formula & space group & theory & result \\
\hline
Ti$_3$ZrC$_4$ & P$\bar{6}$m2 & r2SCAN & unit cell volume 86.54 Å³; number of atoms in the cell 8 \\
SnZnSe2 & P4/mmm & PBEsol & unit cell volume (4 atoms) 89.78 Å³; volume per atom 22.44 Å³ \\
LiSrHg$_2$ & Fm$\bar{3}$m & r2SCAN & unit cell volume 419.2 Å³; number of formula units Z 4 \\
Y$_4$GaS$_3$ & I4/mmm & r2SCAN & unit cell volume (16 atoms) 357.6 Å³ \\
ScPtCu & Cmcm & r2SCAN & unit cell volume 196.6 Å³; number of atoms in the cell 12 \\
YbAgSb & Pnma & r2SCAN & unit cell volume 291.7 Å³; number of atoms in the cell 12; volume per atom 24.31 Å³ \\
Pt$_2$FeAl & P4/mmm & r2SCAN & unit cell volume 56.52 Å³; number of atoms in the cell 4 \\
VNiSi & P63/mmc & PET-OMat-S (machine-learned potential) & unit cell volume (6 atoms) 72.27 Å³ \\